Calculated properties

Within G₀W₀@r²SCAN, SnO2 (space group P-3m1) is found to have a G0W0 onset of fast impact ionisation for electrons of 11.04 eV, a calculated G0W0 band gap used for the impact ionization rates of 4.10 eV, an onset energy of fast impact ionization for holes (G0W0) of 6.0 eV and a hot-electron lifetime 15 eV above the conduction band edge (G0W0) of 3.57 fs. Experimentally, SnO2 (P42/mnm) has a band gap of 3.6 eV (bulk).